Computed values

Crystal, Symmetry, Functional, Bulk modulus [GPa]
As4 Cl4 Se1 Te3, P1, PET-OMat-S+D3(BJ) (machine-learned potential), 23
Cs1 Cu1 Se4 Sm2, Cmcm, r²SCAN+rVV10, 50